{"compound": "AgPb3", "space_group": "I4/mmm", "method": "PET-OMat-S (machine-learned potential)", "unit-cell volume [Å³]": 227.1, "number of formula units Z": 2}
{"compound": "Ag2CuTa", "space_group": "P4/mmm, tetragonal", "method": "MACE-MPA-0 (machine-learned potential)", "unit cell volume [Å³]": 64.89, "number of atoms in the cell": 4}
{"compound": "LaO32V8Y7", "space_group": "I-4, tetragonal", "method": "r2SCANh", "unit cell volume [Å³]": 1144, "number of formula units Z": 2}
{"compound": "MgSeSnTe", "space_group": "P3m1, trigonal", "method": "RPBE", "unit cell volume (4 atoms) [Å³]": 143.3}
{"compound": "Si5Sn", "space_group": "P3m1, trigonal", "method": "GFN1-xTB (tight binding)", "cell volume V (Z = 1) [Å³]": 140.5, "volume per atom [Å³]": 23.41}
{"compound": "B2 FeCo", "space_group": "Pm-3m", "method": "PBEsol", "unit cell volume (Z = 1) [Å³]": 22.21}
{"compound": "CsFe4Sb12", "space_group": "Im-3, cubic", "method": "r2SCAN", "unit cell volume [Å³]": 812.3, "number of formula units Z": 2}
{"compound": "BaPb6Pd2Sr", "space_group": "Amm2, orthorhombic", "method": "r2SCAN", "unit cell volume [Å³]": 593.4, "number of atoms in the cell": 20, "volume per atom [Å³]": 29.67}
{"compound": "Cl3In", "space_group": "C2/m, monoclinic", "method": "revTPSS", "unit cell volume (16 atoms) [Å³]": 549.8}
{"compound": "CaMg2CdTe3Se", "space_group": "Cmcm", "method": "HSE06", "unit cell volume [Å³]": 861.8, "number of atoms in the cell": 32, "volume per atom [Å³]": 26.93}
{"compound": "HgO5Pb4", "space_group": "I4/m, tetragonal", "method": "SevenNet-0 (machine-learned potential)", "cell volume [Å³]": 361.8, "number of formula units Z": 2, "volume per atom [Å³]": 18.09}
{"compound": "S2Zr", "space_group": "P-3m1, trigonal", "method": "PBE+D3(BJ)", "unit cell volume [Å³]": 65.36, "number of atoms in the cell": 3}